Calculated properties

monoclinic MgSn4 (space group P21/c, monoclinic)
functional: DFT-r2SCAN
PDOS(EF) of tin 5s orbitals per eV per atom of Sn: 0.070
PDOS(EF) of tin 5p orbitals per eV per atom of Sn: 0.34

rhombohedral HfNi3 (space group R-3m, rhombohedral)
functional: r²SCAN+rVV10
net magnetization: 0.0 μB per atom

monoclinic C34H24Te2 (space group C2/c, monoclinic)
functional: DFT (LDA)
effective mass of electrons: 1.22 m_e

CaLaMgNbO6 (space group Cm)
functional: DFT-r2SCAN
C11: 254 GPa
C12: 85.3 GPa
C13: 105 GPa
C22: 268 GPa
C23: 91.9 GPa
C33: 290 GPa

monoclinic FePd6Cu3 (space group P21/m, monoclinic)
functional: DFT-r2SCAN
minimum iron–palladium bond distance d_min: 2.51 Å
minimum palladium–copper bond distance d_min: 2.55 Å
Pd–Pd nearest-neighbor distance: 2.69 Å

hexagonal MgNi2Cu3 (space group P6/mmm, hexagonal)
functional: DFT-r2SCAN
absorption cross section per particle volume (C_abs/V) for a small sphere immersed in water, 400 to 700 nm: 18 μm²/μm³
absorption cross section per particle volume (C_abs/V) for a small sphere immersed in water, 700 to 1350 nm: 5.8 μm²/μm³

tetragonal AgCu2TaS4 (space group P-42m, tetragonal), electrons as charge carriers
functional: HSE06 + SOC
Seebeck coefficient at 300 K and a carrier concentration of 1e+18 cm⁻³: -528 uV/K
Seebeck coefficient at 300 K and a carrier concentration of 1e+19 cm⁻³: -332 uV/K
Seebeck coefficient at 300 K and a carrier concentration of 1e+20 cm⁻³: -157 uV/K
Seebeck coefficient at 300 K and a carrier concentration of 1e+21 cm⁻³: -82 uV/K

orthorhombic Cs2NiP2 (space group Cmcm, orthorhombic)
functional: r²SCAN+rVV10
ΔE_hull: 0.0 meV atom⁻¹
cohesive energy per atom: 3.32 eV per atom
volumetric mass density: 4.41 g/cm^3